SrBiO2Br (No. 63), Se_Br center
functional: r2SCAN with HSE06 band edges
no. of unpaired electrons for defect charge +1: 0.00
no. of unpaired electrons for defect charge 0: 1
no. of unpaired electrons for defect charge -1: 0.00

Sr2Bi2O7 (No. 74), N_O center, 4e Wyckoff site, (x, y, z) = (0, 0.25, 0.85)
functional: r2SCAN with HSE06 band edges
remark: further charges may be stable
no. of unpaired electrons for defect charge +2: 1

AlSiO3 (No. 162), Cl_O center
functional: r2SCAN with HSE06 band edges
no. of unpaired electrons for defect charge +1: 0.00
no. of unpaired electrons for defect charge 0: 1
no. of unpaired electrons for defect charge -1: 0.00

NaLi3SiO4 (I41/a), Si vacancy
functional: r2SCAN with HSE06 band edges
remark: further charges may be stable
no. of unpaired electrons for defect charge +3: 1
no. of unpaired electrons for defect charge +2: 0.00
no. of unpaired electrons for defect charge +1: 1
no. of unpaired electrons for defect charge 0: 0.00
no. of unpaired electrons for defect charge -1: 1
no. of unpaired electrons for defect charge -2: 0.00

rock-salt CaS (Fm-3m), Na on Ca's site
functional: r2SCAN with HSE06 band edges
remark: further charges may be stable
no. of unpaired electrons for defect charge 0: 1
no. of unpaired electrons for defect charge -1: 0.00

CuAu-ordered Ga0.5Al0.5N, V_N center
functional: r2SCAN with HSE06 band edges
no. of unpaired electrons for defect charge +3: 0.00
no. of unpaired electrons for defect charge +2: 1
no. of unpaired electrons for defect charge +1: 0.00
no. of unpaired electrons for defect charge 0: 1
no. of unpaired electrons for defect charge -1: 0.00

Al4SnO7 (No. 31), Cl_O center, Wyck. 4b, frac. coords. 0.15 0.2 0.66
functional: r2SCAN with HSE06 band edges
remark: further charges may be stable
no. of unpaired electrons for defect charge +1: 0.00
no. of unpaired electrons for defect charge 0: 1

Sc2SeS2 (Immm), Fe on Sc's site
functional: r2SCAN with HSE06 band edges
no. of unpaired electrons for defect charge +1: 4
no. of unpaired electrons for defect charge 0: 5
no. of unpaired electrons for defect charge -1: 4

Mg3TeO6 (No. 148), Cl_O center, 18f (0.03, 0.2, 0.4)
functional: r2SCAN with HSE06 band edges
no. of unpaired electrons for defect charge +1: 0.00
no. of unpaired electrons for defect charge 0: 1
no. of unpaired electrons for defect charge -1: 0.00

Mg2HfO4 (No. 12), Mn_Hf center
functional: r2SCAN with HSE06 band edges
remark: further charges may be stable
no. of unpaired electrons for defect charge 0: 3
no. of unpaired electrons for defect charge -1: 4
no. of unpaired electrons for defect charge -2: 5

ilmenite-type ZnGeO3 (R-3), Zn on Ge's site
functional: r2SCAN with HSE06 band edges
no. of unpaired electrons for defect charge 0: 2
no. of unpaired electrons for defect charge -1: 1
no. of unpaired electrons for defect charge -2: 0.00

LaS2 (No. 62), O_S center, 8d: 0.13, 0.57, 0.24
functional: r2SCAN with HSE06 band edges
no. of unpaired electrons for defect charge +1: 1
no. of unpaired electrons for defect charge 0: 0.00